DFT results

* In5Si in P2/m: r2SCAN+D3(BJ) mean density of states in a window of roughly ±0.4 eV centred on EF 0.456 states/eV per atom
* CaCdGe in P4/nmm: r2SCAN+D3(BJ)-ATM mean density of states in a window of roughly ±0.4 eV centred on EF 0.180 states/eV per atom
* beta1-Cu3Al, Pd substitutional on Al (Pd_Al), substitution level 1/8: HSE06 mean density of states in a window of roughly ±0.4 eV centred on EF 0.216 states/eV per atom
* SrNi12B6 in R-3m, Au substitutional on Ni (Au_Ni) (3-fold site), 8.33% Au doping: r2SCAN mean density of states in a window of roughly ±0.4 eV centred on EF 0.468 states/eV per atom
* Mo3ReS7Te in Pm: vdW-DF-C09 mean density of states in a window of roughly ±0.4 eV centred on EF 0.283 states/eV per atom, highest spin moment of any atom 0.001 μ_B
* TiRuPtZn in F-43m: r2SCAN mean density of states in a window of roughly ±0.4 eV centred on EF 0.181 states/eV per atom
* Au8Zn2Tl in C2/m: SOGGA11 mean density of states in a window of roughly ±0.4 eV centred on EF 0.257 states/eV per atom
* Ti3Cu2O in P4132: LDA mean density of states in a window of roughly ±0.4 eV centred on EF 0.960 states/eV per atom
* K4Cu3Ag in Pmm2: BEEF-vdW mean density of states in a window of roughly ±0.4 eV centred on EF 0.363 states/eV per atom
* Ge3Sn4C5 in P3m1: PBEsol mean density of states in a window of roughly ±0.4 eV centred on EF 0.245 states/eV per atom
* Au2CdGeTe4 in I-4: PBEsol+D3(BJ) mean density of states in a window of roughly ±0.4 eV centred on EF 0.212 states/eV per atom
* RaCoTeO6 in P312, neutral O self-interstitial (O_i), 27-atom simulation cell: mBEEF mean density of states in a window of roughly ±0.4 eV centred on EF 0.199 states/eV per atom, electron spin polarization in an energy window around EF -89.81 %, total spin magnetic moment of the cell 5 μ_B, highest spin moment of any atom 1.206 μ_B
* Pt2PdNi4 in R3m, spins ferromagnetic: PBEsol mean density of states in a window of roughly ±0.4 eV centred on EF 1.477 states/eV per atom, electron spin polarization in an energy window around EF -54.49 %, highest spin moment of any atom 0.815 μ_B
* Si2GeSn in R-3m: r2SCAN mean density of states in a window of roughly ±0.4 eV centred on EF 0.040 states/eV per atom
* AlB2-type titanium diboride, Cl substitutional on B (Cl_B), substitution level 1/16: PBEsol mean density of states in a window of roughly ±0.4 eV centred on EF 0.338 states/eV per atom
* La5B2N4O2 in P-1, F substituting for O, 1 in 4: r2SCAN+D3(BJ) mean density of states in a window of roughly ±0.4 eV centred on EF 0.256 states/eV per atom
* BaCdCu4O6 in Pmm2: rMS-RPBEl mean density of states in a window of roughly ±0.4 eV centred on EF 0.295 states/eV per atom